Calculations on GaIrRhMn in F-43m with r2SCAN with spin–orbit coupling yield a MAE density of 6.53 MJ/m³ and a magnetic anisotropy ΔE of 2.2 meV per magnetic atom. Calculations on CrSnTe3 in R-3 with r2SCAN with spin–orbit coupling yield a MAE density of 0.33 MJ/m³, a magnetic anisotropy ΔE of 0.30 meV per magnetic atom, a magnetic anisotropy field HK of 4.1 T, a magnetic hardness parameter of 3.20, a theoretical limit of the magnetic energy product (BH)_max of 8 kJ/m³ and a spin-only magnetisation of 0.20 T. With r2SCAN with spin–orbit coupling, we obtain for Co4YP2 in P4_2/mnm a MAE density of 0.46 MJ/m³, a magnetic anisotropy ΔE of 0.064 meV per magnetic atom, a magnetic anisotropy field HK of 1.6 T, a magnetic hardness parameter of 1.05, a theoretical limit of the magnetic energy product (BH)_max of 103 kJ/m³ and a spin-only magnetisation of 0.72 T. With r2SCAN with spin–orbit coupling, we obtain for Al2IrNiCo2Mn2 in P-4m2 a MAE density of -2.93 MJ/m³, a magnetic anisotropy ΔE of -0.36 meV per magnetic atom and a spin-only magnetisation of 1.08 T. Calculations on MnSr4As4 in P4_2/nmc with r2SCAN with spin–orbit coupling yield a MAE density of 0.39 MJ/m³, a magnetic anisotropy ΔE of 0.63 meV per magnetic atom and a spin-only magnetisation of 0.13 T. With r2SCAN with spin–orbit coupling, we obtain for ZnAu2Mn in P4/mmm a MAE density of 10.3 MJ/m³ and a magnetic anisotropy ΔE of 4.1 meV per magnetic atom. Calculations on Pt4Rh3Ni2 in C2/m with r2SCAN with spin–orbit coupling yield a MAE density of 1.88 MJ/m³, a magnetic anisotropy ΔE of 0.29 meV per magnetic atom, a magnetic anisotropy field HK of 9.2 T, a magnetic hardness parameter of 3.00, a theoretical limit of the magnetic energy product (BH)_max of 52 kJ/m³ and a spin-only magnetisation of 0.51 T.